Computed values

r2SCAN-L run on Th3P4-type La3S4, Br_{S} defect, 1 out of 16 (remark: doubtful: the average over energy may be far from the value at the Fermi level itself, and can even change the other way) finished: DOS within ~0.4 eV of EF = 0.716 states/eV per atom
MS0 run on La2ScPt2 (space group P4/mbm) finished: DOS within ~0.4 eV of EF = 0.960 states/eV per atom
HISS run on TiAuAl2 (space group P4/mmm), Zr_{Ti} defect, 25% Zr doping finished: DOS within ~0.4 eV of EF = 0.337 states/eV per atom
PBEsol run on L12 MnPt3, Co_{Mn} defect, 25% Co doping finished: DOS within ~0.4 eV of EF = 1.001 states/eV per atom, spin polarisation in the vicinity of the Fermi level = -4.08 %, net spin magnetic moment per cell = 15.47 Bohr magnetons, largest on-site spin moment = 3.762 Bohr magnetons
HSE06 run on Cr3C2 (space group Cmcm), Mo_{Cr} defect (site 2 of 2), 1 out of 18 finished: DOS within ~0.4 eV of EF = 0.442 states/eV per atom
MS-PBEl run on GeSn2 (space group P3m1) finished: DOS within ~0.4 eV of EF = 0.135 states/eV per atom
HISS run on MnNi2Al4 (space group R-3m), Cu_{Ni} defect, 1 out of 8 finished: DOS within ~0.4 eV of EF = 0.199 states/eV per atom, spin polarisation in the vicinity of the Fermi level = 23.06 %, net spin magnetic moment per cell = 15.32 Bohr magnetons, largest on-site spin moment = 3.898 Bohr magnetons
MS1 run on rock-salt HfN finished: DOS within ~0.4 eV of EF = 0.294 states/eV per atom
LDA run on La4SnSbSe2 (space group P2/m), neutral V_{La} defect (next to 1 Sb, 3 Se and 2 Sn), calculated in a cell of 32 atoms finished: DOS within ~0.4 eV of EF = 0.386 states/eV per atom
TM run on V5RhSi2 (space group P-4m2), neutral Vac_{V} defect (site 1 of 2), calculated in a cell of 32 atoms finished: DOS within ~0.4 eV of EF = 0.777 states/eV per atom
r2SCAN+SOC run on Cu3Ge (space group Pm-3m) finished: DOS within ~0.4 eV of EF = 0.295 states/eV per atom
SG4 run on CoPtNi2Si4 (space group Fmm2), I4mm ordering, 100% unlike pairs finished: DOS within ~0.4 eV of EF = 0.400 states/eV per atom
PBEsol run on W6Cu7 (space group R-3m), +3% uniaxial strain along [1-100], other dimensions held finished: DOS within ~0.4 eV of EF = 0.718 states/eV per atom, energy relative to the unstrained structure = 12.16 meV/atom, σ (uniaxial, tension positive) = 9.869 GPa
PBEsol run on TiMn7Ge4 (space group C2/m) finished: DOS within ~0.4 eV of EF = 0.923 states/eV per atom, spin polarisation in the vicinity of the Fermi level = -6.42 %, shear modulus (VRH average) = 46.89 GPa, VRH-averaged elastic modulus E = 128.6 GPa, highest Gamma-point phonon wavenumber of the calculated cell = 356.5 cm-1, largest on-site spin moment = 1.976 Bohr magnetons
r2SCAN run on ordered W0.75Mo1.25N (space group Pmm2), neutral V_{W} defect (site 1 of 3), calculated in a cell of 24 atoms finished: DOS within ~0.4 eV of EF = 0.526 states/eV per atom
OFR2 run on Mg4ZrTaFe2Rh8 (space group I4/mmm) (remark: doubtful: the average over energy may be far from the value at the Fermi level itself, and can even change the other way) finished: DOS within ~0.4 eV of EF = 0.398 states/eV per atom, spin polarisation in the vicinity of the Fermi level = -35.61 %
r2SCAN+SOC run on Ti2Ag (space group I4/mmm), Li_{Ag} defect, 1 out of 9 finished: DOS within ~0.4 eV of EF = 0.765 states/eV per atom
AM05 run on Y2MnFe3Al4C2 (space group Fmmm) finished: DOS within ~0.4 eV of EF = 0.637 states/eV per atom
BEEF-vdW run on WCu3 (space group I4/mmm) finished: DOS within ~0.4 eV of EF = 0.676 states/eV per atom
HSE06+D3(BJ) run on ZrTaSn2S8 (space group P2/m), +1.2% biaxial strain in the (100) plane finished: DOS within ~0.4 eV of EF = 0.123 states/eV per atom
mBEEF run on Mo3Al8 (space group C2/m), Au_{Mo} defect (11-fold site), 16.7% Au doping finished: DOS within ~0.4 eV of EF = 0.297 states/eV per atom
PBEsol run on Pd4Au3Al (space group Fmmm) (remark: doubtful: the average over energy may be far from the value at the Fermi level itself, and can even change the other way) finished: DOS within ~0.4 eV of EF = 0.324 states/eV per atom
LDA run on triclinic IrTe2 (space group P-1), Sb_{Te} defect (site 3 of 5), 1 out of 30 finished: DOS within ~0.4 eV of EF = 0.457 states/eV per atom
r2SCAN run on Pd5Al3 (space group Pbam), Cd_{Pd} defect (next to 6 Al and 7 Pd), 10% Cd doping finished: DOS within ~0.4 eV of EF = 0.335 states/eV per atom
r2SCAN run on YbAl2Ge2 (space group P-3m1), neutral V_{Yb} defect, calculated in a cell of 30 atoms (remark: doubtful) finished: DOS within ~0.4 eV of EF = 2.321 states/eV per atom
HSE06 run on W4AlB (space group I422) finished: DOS within ~0.4 eV of EF = 0.410 states/eV per atom, highest Gamma-point phonon wavenumber of the calculated cell = 528.3 cm-1, enthalpy of mixing ΔH_mix from the I4/mcm end members W2B and W2Al = 103.9 meV/atom
HSE06 run on SrPt2ZnIn (space group I-4m2), neutral V_{Pt} defect, calculated in a cell of 25 atoms finished: DOS within ~0.4 eV of EF = 0.370 states/eV per atom
BEEF-vdW run on RbWBr6 (space group R-3m) (remark: doubtful: a missing or small moment may come from starting with too little spin, or none) finished: DOS within ~0.4 eV of EF = 0.926 states/eV per atom
PBEsol run on La2Pd4GaAs3 (space group C222) finished: DOS within ~0.4 eV of EF = 0.469 states/eV per atom
HSEsol run on Hf3Si2 (space group P4/mbm), neutral Hf_{i} defect, calculated in a cell of 30 atoms finished: DOS within ~0.4 eV of EF = 0.366 states/eV per atom
PBEsol run on YCu2O4 (space group I41/a), +3% biaxial strain in the (001) plane, other dimensions held (remark: doubtful: the average over energy may be far from the value at the Fermi level itself, and can even change the other way) finished: DOS within ~0.4 eV of EF = 0.402 states/eV per atom
rev-vdW-DF2 run on TaNb6Ru7 (space group P-1), W_{Nb} defect (8-fold site), 1 out of 12 finished: DOS within ~0.4 eV of EF = 0.648 states/eV per atom